Q: What does DFT-r2SCAN give for Ga2Pt2TiCa (P-3m1, #164)?
A: The nearest-neighbour Pt–Ga distance is 2.50 Å, the nearest-neighbour Ti–Pt distance is 2.82 Å and the nearest-neighbour Ca–Ga distance is 3.22 Å.

Task: estimate the DFT-r2SCAN result for Al4Pd4Ba3 (Immm, #71).
Answer: nearest-neighbour Pd–Al distance 2.70 Å and nearest-neighbour Ba–Pd distance 3.02 Å

Q: What does r²SCAN+U give for MnCoSm2O6 (P21/c, #14)?
A: The nearest-neighbour Mn–O distance is 1.91 Å, the nearest-neighbour Co–O distance is 2.04 Å and the nearest-neighbour Sm–O distance is 2.32 Å.

Task: estimate the DFT-r2SCAN result for TiU3Na4N8 (C2, #5).
Answer: nearest-neighbour Ti–N distance 2.03 Å, nearest-neighbour U–N distance 2.16 Å and nearest-neighbour Na–N distance 2.58 Å

Task: estimate the r²SCAN+rVV10 result for PbInBrF2 (P21/m).
Answer: nearest-neighbour In–F distance 2.47 Å, nearest-neighbour Pb–F distance 2.47 Å and nearest-neighbour Pb–Br distance 3.09 Å

Task: estimate the DFT-r2SCAN result for RuCoZr2 (P4/mmm, #123).
Answer: nearest-neighbour Zr–Co distance 2.79 Å and nearest-neighbour Zr–Ru distance 2.82 Å

Q: What does DFT-r2SCAN give for CaRb2F4 (I4/mmm, #139)?
A: The nearest-neighbour Ca–F distance is 2.21 Å and the nearest-neighbour Rb–F distance is 2.72 Å.

Task: estimate the r²SCAN+rVV10 result for LiGaN4H8 (P21/c, #14).
Answer: nearest-neighbour N–H distance 1.02 Å, nearest-neighbour Ga–N distance 1.92 Å and nearest-neighbour Li–N distance 2.07 Å

Q: What does DFT-r2SCAN give for Pd4MgSr2Sb3 (P-4m2, #115)?
A: The nearest-neighbour Pd–Sb distance is 2.63 Å, the nearest-neighbour Mg–Pd distance is 2.68 Å and the nearest-neighbour Sr–Sb distance is 3.46 Å.

Task: estimate the r²SCAN+U result for Cr2MoF8 (C2/m).
Answer: nearest-neighbour Cr–F distance 1.91 Å and nearest-neighbour Mo–F distance 2.05 Å

Task: estimate the r²SCAN+rVV10 result for CdYKSe3 (Cmcm, #63).
Answer: nearest-neighbour Cd–Se distance 2.59 Å, nearest-neighbour Y–Se distance 2.89 Å and nearest-neighbour K–Se distance 3.30 Å

Task: estimate the DFT-r2SCAN result for SnCuRu2Sc4 (R-3m, #166).
Answer: nearest-neighbour Sc–Cu distance 2.69 Å, nearest-neighbour Sc–Ru distance 2.76 Å and nearest-neighbour Sc–Sn distance 2.91 Å

Q: What does DFT-r2SCAN give for CuYCaSi3 (Fmmm, #69)?
A: The nearest-neighbour Cu–Si distance is 2.26 Å, the nearest-neighbour Y–Si distance is 3.09 Å and the nearest-neighbour Ca–Si distance is 3.11 Å.

Task: estimate the DFT-r2SCAN result for LaFe4Si (Cmmm).
Answer: Fe–Fe nearest-neighbor distance 2.50 Å, nearest-neighbour Fe–Si distance 2.53 Å and nearest-neighbour La–Fe distance 2.95 Å

Task: estimate the DFT-r2SCAN result for In2RuCoLa6 (Fm-3m, #225).
Answer: nearest-neighbour La–Co distance 2.65 Å, nearest-neighbour La–Ru distance 2.72 Å and nearest-neighbour La–In distance 3.80 Å

Q: What does DFT-r2SCAN give for CuRhLa2 (P21/m, #11)?
A: The nearest-neighbour Rh–Cu distance is 2.83 Å, the nearest-neighbour La–Rh distance is 2.99 Å and the nearest-neighbour La–Cu distance is 3.01 Å.